Simulation summary

When TaPt7 [No. 139] is calculated with EAM (force field), the cell volume is 246.6 Å³ and the number of formula units Z is 2.

We ran RPBE on PtPdNi2Si4 [No. 6] and found that its unit-cell volume is 112.4 Å³ and its number of formula units Z is 1.

When Nb6GeSb [No. 200] is calculated with r2SCAN meta-GGA, the volume of the unit cell is 142.1 Å³, the number of formula units Z is 1 and the volume per atom is 17.76 Å³.

When SrCaHf2O6 [No. 38] is calculated with DFT (PBEsol), the unit cell volume is 253.7 Å³ and the number of formula units Z is 2.

We ran PBEsol+D3 on InGaSe2 [No. 160] and found that its cell volume V (hexagonal axes) is 306.6 Å³ and its number of formula units Z is 3.

We ran DFT-LDA on BeTe [P-3m1] and found that its volume of the unit cell is 88.53 Å³ and its number of atoms in the cell is 4.

When CoCdB2 [Amm2] is calculated with MACE-MPA-0 (machine-learned potential), the volume of the conventional unit cell (8 atoms) is 90.41 Å³.

When matlockite-type SrFCl [No. 129] is calculated with DFT (PBE), the unit cell volume is 122.5 Å³ and the number of atoms in the cell is 6.

We ran rVV10 on C14H24Ge2 [No. 12] and found that its unit cell volume (Z = 2) is 774.0 Å³.

When Ni8Al2As [Immm] is calculated with r2SCAN meta-GGA, the volume of the conventional unit cell (Z = 2) is 254.8 Å³.

When Sn3C2 [No. 44] is calculated with DFT-LDA, the cell volume V (20 atoms) is 358.8 Å³.

We ran M06-SX on K2NiF4-type C2S [No. 139] and found that its unit cell volume is 149.3 Å³ and its number of formula units Z is 2.

When WMoO6 [No. 99] is calculated with DFT (PBE), the volume of the conventional unit cell is 115.5 Å³, the number of atoms in the cell is 8 and the volume per atom is 14.44 Å³.

When MgZnO2 [Pmc21] is calculated with rigid-ion Morse (force field), the unit-cell volume is 94.80 Å³ and the number of formula units Z is 2.

When B1 cadmium(II) oxide is calculated with PBE+D3, the volume of the unit cell is 108.4 Å³ and the number of atoms in the cell is 8.

When Cu2CdGeSe3Te [No. 8] is calculated with DFT-LDA, the volume of the conventional unit cell (16 atoms) is 375.3 Å³.

We ran r2SCANh on Ca8Mg8GeO4(AsO4)7F8 [C2] and found that its cell volume V (128 atoms) is 1551 Å³.

We ran DFT (PBEsol) on BaCoSn3 [I4mm] and found that its unit cell volume (Z = 2) is 245.1 Å³.

When NaBVO4 [I-4] is calculated with DFT (PBEsol), the cell volume (Z = 2) is 171.1 Å³ and the volume per atom is 12.22 Å³.

When Ga2Al2P3As [No. 25] is calculated with r2SCAN meta-GGA, the unit-cell volume (8 atoms) is 167.9 Å³ and the volume per atom is 20.99 Å³.

We ran SCAN0 on LiMgSeI [No. 160] and found that its unit cell volume (hexagonal axes, 12 atoms) is 339.3 Å³.

We ran PET-MAD-S 1.6 (machine-learned potential) on 2H-aluminium nitride and found that its volume of the unit cell is 41.62 Å³ and its number of atoms in the cell is 4.

When CoNi2AuIn2 [No. 115] is calculated with HSE06 hybrid DFT (remark: not the ground state), the volume of the conventional unit cell (6 atoms) is 96.13 Å³ and the volume per atom is 16.02 Å³.

When I2Cl [No. 1] is calculated with PBEsol+D3(BJ), the cell volume (Z = 2) is 202.1 Å³ and the volume per atom is 33.69 Å³.